Calculated properties

TiIr₃Al₂ (P4/mmm) was studied in a learned potential, quasi-harmonic to first order, at constant pressure, without any electrons' part, on a structure that the potential relaxed and DFT didn't, where its C_p at 300 K (MLIP) equals 136.8 J/(mol K). ZrPd₆Zn₅ (Cmmm) was studied in r2SCAN, where its hull distance equals 27 meV per atom, its atomization energy per atom equals 3.74 eV/atom, its total DOS at the Fermi energy equals 0.28 per eV per atom, its Sommerfeld constant without mass enhancement equals 7.8 mJ/(mol K²) and its D_calc equals 9.95 g/cm³. FeZn5 (Cmmm) was studied in r2SCAN, where its hull distance equals 14 meV per atom, its atomization energy per atom equals 2.01 eV/atom, its total DOS at the Fermi energy equals 0.25 per eV per atom, its Sommerfeld constant without mass enhancement equals 3.54 mJ/(mol K²) and its D_calc equals 7.91 g/cm³. Within r2SCAN, Sr₆Au₃P (P2₁/c) is found to have a hull distance of 76 meV per atom, an atomization energy per atom of 3.20 eV/atom, a total DOS at the Fermi energy of 0.55 per eV per atom, a Sommerfeld constant without mass enhancement of 12.9 mJ/(mol K²), a D_calc of 5.38 g/cm³ and a formation energy with SOC of -0.758 eV/atom. Within PBEsol+DMFT, a (0001) film of Co2Si3 (about 9 Å thick) is found to have a γ_el of 9.030 mJ/(mol K²). LaPtTe (C2/m) was studied in r2SCAN+rVV10, where its hull distance equals 116 meV per atom, its atomization energy per atom equals 5.66 eV/atom, its total DOS at the Fermi energy equals 0.04 per eV per atom, its Sommerfeld constant without mass enhancement equals 0.27 mJ/(mol K²), its D_calc equals 9.21 g/cm³ and its formation energy with SOC equals -1.345 eV/atom. Ti₄WCo₃ (P4/mmm) was studied in r2SCAN, where its hull distance equals 48 meV per atom, its atomization energy per atom equals 5.38 eV/atom, its total DOS at the Fermi energy equals 0.62 per eV per atom, its Sommerfeld constant without mass enhancement equals 11.68 mJ/(mol K²), its D_calc equals 8.16 g/cm³ and its formation energy with SOC equals -0.270 eV/atom. Zr₂ZnGa₉ (P4/mmm) was studied in r2SCAN, where its hull distance equals 114 meV per atom, its atomization energy per atom equals 3.44 eV/atom, its total DOS at the Fermi energy equals 0.49 per eV per atom, its Sommerfeld constant without mass enhancement equals 13.9 mJ/(mol K²) and its D_calc equals 7.09 g/cm³. BaCaRu3O10 (Cm) was studied in PBEsol+DMFT, where its γ_el equals 59.20 mJ/(mol K²). Within PBEsol+DMFT, Rh2AlIn (P-3m1) is found to have a γ_el of 5.924 mJ/(mol K²). A15 V3Si (Pm-3n) (-0.8% uniaxial strain along [111]) was studied in PBEsol+DMFT, where its γ_el equals 24.284 mJ/(mol K²). As measured, unstrained V3Si (A15, Pm-3n) has a Sommerfeld coefficient of 52.8 mJ/(mol K²). Within r2SCAN+DMFT at 600 K with a fixed double counting, La2Co2In (Cmmm) (double counting: fixed, bands: r2scan, kelvin: 600) is found to have a magnetic-ion contribution to the states at the poorer edge of the DMFT gap (0 if there is no gap or a wide band sets it) of 0.00 % and an electronic heat capacity coefficient by DMFT of 15 mJ/(mol K²). Ta₃Nb₃W₂ (Pmmm) was studied in r2SCAN, where its hull distance equals 26 meV per atom, its atomization energy per atom equals 7.42 eV/atom, its total DOS at the Fermi energy equals 1.07 per eV per atom, its Sommerfeld constant without mass enhancement equals 20.24 mJ/(mol K²), its D_calc equals 14.22 g/cm³ and its formation energy with SOC equals -0.028 eV/atom. V5W5Cr2 (C2/m) was studied in r2SCAN, where its hull distance equals 62 meV per atom, its atomization energy per atom equals 5.85 eV/atom, its total DOS at the Fermi energy equals 0.64 per eV per atom, its Sommerfeld constant without mass enhancement equals 18.0 mJ/(mol K²), its D_calc equals 12.57 g/cm³ and its formation energy with SOC equals 0.004 eV/atom. ScZr2Cu (Immm) was studied in r2SCAN, where its hull distance equals 85 meV per atom, its atomization energy per atom equals 4.88 eV/atom, its total DOS at the Fermi energy equals 0.89 per eV per atom, its Sommerfeld constant without mass enhancement equals 8.36 mJ/(mol K²) and its D_calc equals 5.89 g/cm³. NdIr₃B₂ (P6/mmm) was studied in r2SCAN (remark: 4f levels left out), where its hull distance equals 31 meV per atom, its total DOS at the Fermi energy equals 0.36 per eV per atom, its Sommerfeld constant without mass enhancement equals 5.04 mJ/(mol K²), its D_calc equals 14.99 g/cm³ and its formation energy with SOC equals -0.687 eV/atom. C₂GeSi₇ (Imm2) was studied in PBEsol, where its wavenumber of the lowest-lying optical phonon at the Brillouin zone centre (negative if imaginary) equals 93.38 cm^-1, its direction-averaged CLTE at 300 K equals 1.738 ppm/°C, its Grüneisen coefficient at a temperature of 300 K equals 0.307, its isobaric heat capacity C_p at T = 300 K equals 190.5 J/(mol K) and its entropy (298.15 K) equals 187.6 J/(mol K). Within r2SCAN, Ga₇Al₃ (P-1) is found to have a hull distance of 102 meV per atom, an atomization energy per atom of 2.96 eV/atom, a total DOS at the Fermi energy of 0.31 per eV per atom, a Sommerfeld constant without mass enhancement of 7.4 mJ/(mol K²) and a D_calc of 5.33 g/cm³. Within r2SCAN, Fe₂IrGa (F-43m) is found to have a hull distance of 22 meV per atom, an atomization energy per atom of 5.08 eV/atom, a total DOS at the Fermi energy of 0.63 per eV per atom, a Sommerfeld constant without mass enhancement of 5.92 mJ/(mol K²), a D_calc of 11.97 g/cm³ and a formation energy with SOC of -0.252 eV/atom. Within r2SCAN, Ba₂YSnO₆ (Fm-3m) is found to have a hull distance of 59 meV per atom, an atomization energy per atom of 5.60 eV/atom, a total DOS at the Fermi energy of 0.52 per eV per atom, a Sommerfeld constant without mass enhancement of 12.2 mJ/(mol K²), a D_calc of 6.16 g/cm³ and a formation energy with SOC of -2.751 eV/atom. Within r2SCAN, CoNi₁₅Zn₄ (P4/mmm) is found to have a hull distance of 16 meV per atom, an atomization energy per atom of 4.11 eV/atom, a total DOS at the Fermi energy of 0.65 per eV per atom, a Sommerfeld constant without mass enhancement of 30.4 mJ/(mol K²) and a D_calc of 9.12 g/cm³. Within r2SCAN, Y3Pd3In2Sn (Amm2) is found to have a hull distance of 0.0 meV per atom, an atomization energy per atom of 4.57 eV/atom, a total DOS at the Fermi energy of 0.52 per eV per atom, a Sommerfeld constant without mass enhancement of 10.89 mJ/(mol K²), a D_calc of 7.95 g/cm³ and a formation energy with SOC of -0.933 eV/atom. Within r2SCAN, MnFe14Ge (Cmmm) is found to have a hull distance of 37 meV per atom, an atomization energy per atom of 4.53 eV/atom, a total DOS at the Fermi energy of 0.64 per eV per atom, a Sommerfeld constant without mass enhancement of 24.2 mJ/(mol K²) and a D_calc of 7.92 g/cm³. HfPd₈ (I4/mmm) was studied in r2SCAN, where its hull distance equals 0.0 meV per atom, its atomization energy per atom equals 4.80 eV/atom, its total DOS at the Fermi energy equals 0.82 per eV per atom, its Sommerfeld constant without mass enhancement equals 17.37 mJ/(mol K²), its D_calc equals 12.4 g/cm³ and its formation energy with SOC equals -0.452 eV/atom. Within r2SCAN, Ca₈Zn₂In (Imm2) is found to have a hull distance of 31 meV per atom, an atomization energy per atom of 2.20 eV/atom, a total DOS at the Fermi energy of 0.63 per eV per atom, a Sommerfeld constant without mass enhancement of 16.3 mJ/(mol K²) and a D_calc of 2.64 g/cm³. EuCuOTe (P4/nmm) was studied in r2SCAN, where its hull distance equals 0.0 meV per atom, its atomization energy per atom equals 4.54 eV/atom, its total DOS at the Fermi energy equals 0.94 per eV per atom, its Sommerfeld constant without mass enhancement equals 8.92 mJ/(mol K²), its D_calc equals 7.37 g/cm³ and its formation energy with SOC equals -1.752 eV/atom. Mn2C (Pnnm) (+0.8% uniaxial strain along [010]) was studied in PBEsol+DMFT, where its γ_el equals 23.034 mJ/(mol K²). Within r2SCAN, La₄AuZn₃ (P4/mmm) is found to have a hull distance of 11 meV per atom, an atomization energy per atom of 3.41 eV/atom, a total DOS at the Fermi energy of 0.90 per eV per atom, a Sommerfeld constant without mass enhancement of 17.04 mJ/(mol K²), a D_calc of 7.42 g/cm³ and a formation energy with SOC of -0.465 eV/atom. amorphous Si64Zn23Zr13 oxide was studied in r2SCAN+rVV10 (remark: a learned potential made the glass), where its S_vib at T = 300 K equals 2.00 k_B per atom and its energy of zero-point motion equals 91.4 meV per atom. Y₂MgCo₂ (C2/c) was studied in r2SCAN, where its hull distance equals 82 meV per atom, its atomization energy per atom equals 3.92 eV/atom, its total DOS at the Fermi energy equals 0.38 per eV per atom, its Sommerfeld constant without mass enhancement equals 4.45 mJ/(mol K²) and its D_calc equals 5.15 g/cm³. Within PBEsol+DMFT, Ba4NiAgO8 (Cmmm) (-1% uniaxial strain along [100]) is found to have a γ_el of 3.81 mJ/(mol K²). Within r2SCAN+rVV10, Ba4NTe2 (I4/mmm) is found to have a hull distance of 89 meV per atom, an atomization energy per atom of 4.08 eV/atom, a total DOS at the Fermi energy of 0.49 per eV per atom, a Sommerfeld constant without mass enhancement of 8.12 mJ/(mol K²), a D_calc of 5.34 g/cm³ and a formation energy with SOC of -1.403 eV/atom.